Simulation summary

Crystal & Space group & Theory & Result \\
\hline
C16H19NO3S & P1 & HSE & calculated minimum direct band gap 3.51 eV; calculated SOC-corrected band gap 3.45 eV \\
SrLa2SnO6 & R-3 & r²SCAN & calculated minimum direct band gap 4.91 eV; calculated SOC-corrected band gap 4.41 eV \\
Ag2BiGaS4 & Pmn21 & HSE & calculated minimum direct band gap 2.19 eV; calculated SOC-corrected band gap 1.63 eV; calculated lowest direct energy gap with spin–orbit effects 1.82 eV \\
CeAmZr2O7 & Imma & r²SCAN+U & calculated minimum direct band gap 0.20 eV; calculated SOC-corrected band gap 0.27 eV \\
magnesium boron nitride & P63/m & r²SCAN & calculated minimum direct band gap 3.08 eV \\
K3N6Pa2U & C2/m & HSE & calculated minimum direct band gap 3.04 eV \\
Cl6Fr2NaU & Fm-3m & HSE & calculated minimum direct band gap 2.87 eV \\
LaMg3Sb3 & R-3 & HSE & calculated minimum direct band gap 1.75 eV; calculated SOC-corrected band gap 0.97 eV; calculated lowest direct energy gap with spin–orbit effects 1.67 eV \\